DFT results

At the LDA level, hexagonal Sc2AlP3 (P-6m2) shows a unit cell volume of 104.6 Å³, a number of formula units Z of 1 and a volume per atom of 17.43 Å³.

At the GGA-PBE level, orthorhombic CsBaCl3 (Pnma) shows a unit cell volume of 727.4 Å³ and a number of formula units Z of 4.

At the r²SCAN+U level, Li4HfTiO6 (C2) shows a unit cell volume of 228.0 Å³, a number of atoms in the cell of 24 and a volume per atom of 9.500 Å³.

According to r²SCAN, tetragonal BaBeTe2 (I-42d) has a unit cell volume (Z = 4) of 503.8 Å³.